Calculated properties

SrC2O2N2 (strontium cyanate) (space group #161), hole carriers by HSE06 + SOC → maximum power factor divided by relaxation time at room temperature 22 ×10¹⁰ W/(m K² s), maximum power factor divided by relaxation time at 600 K 17 ×10¹⁰ W/(m K² s), maximum power factor divided by relaxation time at 900 K 17 ×10¹⁰ W/(m K² s)